First-principles data

Formula; Symmetry; Theory; Formation enthalpy [eV per atom]; lab value
Sc2ZrTi2N6; Cmcm; r²SCAN; -1.86; -
ordered Mg2.5Zn0.5Ga; I4/mcm; r²SCAN; -0.11; -
Cu3GeTe4; I-42m; r²SCAN+rVV10; -0.12; -
Zn4InAsSe4; P1; r²SCAN+rVV10; -0.69; -
LiGaC; P63/mmc; PET-OMAD-S (machine-learned potential); 0.24; -
SrCl2F2; C2/m; r²SCAN; -2.49; -
PbCdI4; C2/m; r²SCAN+rVV10; -0.71; -
Y2Ni2Al; Immm; r²SCAN; -0.52; -
SrMg2Au4; I4/mmm; r²SCAN; -0.67; -
MnSn(PO4)2; P21/m; r²SCAN+U; -2.32; -
K2Ce(PO4)2; I41/amd; LDA; -2.86; -
LiH2PO4 (lithium phosphate monobasic); Pna21; r²SCAN; -1.96; formation enthalpy = -1586.6 kJ/mol (298 K)
BSe (boron monoselenide); R3m; HSE06+D3; -0.23; -
BaMgPF; P4/nmm; GGA-PBEsol; -2.09; -
Cs2NaGaBr6; Fm-3m; HSE; -1.53; -
Na8I3Br4; C2/m; r²SCAN+rVV10; -1.47; -